F12K4Mg3Na (Im-3m, #229) / DFT (r2SCAN) / interband ε_2 at 0.5 eV: 0.73 / interband ε_2 at 0.75 eV: 0.34 / interband ε_2 at 1 eV: 0.36 / interband ε_2 at 1.25 eV: 0.06 / interband ε_2 at 1.5 eV: 0.07 / interband ε_2 at 2 eV: 0.02
Ga2In3Sr (Immm, #71) / DFT (r2SCAN) / interband ε_2 at 3 eV: 15 / interband ε_2 at 5 eV: 3.0
ordered BaZn2Ge1.5Si0.5 (P-4m2, #115) / DFT (r2SCAN) / interband ε_2 at 0.5 eV: 45 / interband ε_2 at 0.75 eV: 22 / interband ε_2 at 1 eV: 13 / interband ε_2 at 1.25 eV: 7.5 / interband ε_2 at 1.5 eV: 8.2 / interband ε_2 at 2 eV: 19
AmCsSe2 (R-3m, #166) / r2SCAN+rVV10 / interband ε_2 at 0.75 eV: 2.8 / interband ε_2 at 1.25 eV: 0.54 / interband ε_2 at 2 eV: 2.3
AgCoSe2 (P21/m, #11) / DFT (r2SCAN) / interband ε_2 at 0.5 eV: 0.01 / interband ε_2 at 0.75 eV: 0.14 / interband ε_2 at 1 eV: 4.2 / interband ε_2 at 1.25 eV: 11 / interband ε_2 at 1.5 eV: 12 / interband ε_2 at 2 eV: 15
Pd7CuAg4 (P-3m1) / DFT (r2SCAN) / interband ε_2 at 0.5 eV: 52 / interband ε_2 at 0.75 eV: 40 / interband ε_2 at 1 eV: 30 / interband ε_2 at 1.25 eV: 25 / interband ε_2 at 1.5 eV: 21 / interband ε_2 at 2 eV: 15
PS2Sc4 (Cmcm, #63) / DFT (r2SCAN) / interband ε_2 at 0.5 eV: 69 / interband ε_2 at 0.75 eV: 40 / interband ε_2 at 1 eV: 29 / interband ε_2 at 1.25 eV: 20 / interband ε_2 at 1.5 eV: 14 / interband ε_2 at 2 eV: 11
Pd3Sr2 (Cmce, #64) / DFT (r2SCAN) / interband ε_2 at 0.5 eV: 22 / interband ε_2 at 0.75 eV: 21 / interband ε_2 at 1 eV: 23 / interband ε_2 at 1.25 eV: 27 / interband ε_2 at 1.5 eV: 21 / interband ε_2 at 2 eV: 12